triclinic C16H11ClO (space group No. 1) was studied in r2SCAN+rVV10+SOC, where its unit cell volume (Z = 1) equals 284.7 Å³.

Within HSE06+D3(BJ), C5H10N10O2 (space group P-1) is found to have a cell volume (Z = 2) of 574.0 Å³ and a volume per atom of 10.63 Å³.

tetragonal VFe2Cu (space group No. 119) was studied in MACE-MPA-0 (machine-learned potential), where its volume of the conventional unit cell equals 93.73 Å³ and its number of formula units Z equals 2.

Within DFT-PBEsol, WMo2Si2C5 (space group P3m1) is found to have a cell volume (10 atoms) of 116.6 Å³.

Within TM, antifluorite Mg2Si is found to have a unit cell volume of 248.4 Å³, a number of atoms in the cell of 12 and a volume per atom of 20.70 Å³.

ZnAu2O4 (space group I41/amd) was studied in DFT (r2SCAN), where its unit cell volume (Z = 4) equals 396.5 Å³.

Within DFT (r2SCAN), orthorhombic LuFeSi (space group No. 62) is found to have a unit cell volume (12 atoms) of 202.1 Å³.

monoclinic ordered In0.2Al0.8Sb0.8P0.2 (space group No. 8) was studied in hybrid DFT (HSE06), where its cell volume (20 atoms) equals 565.0 Å³.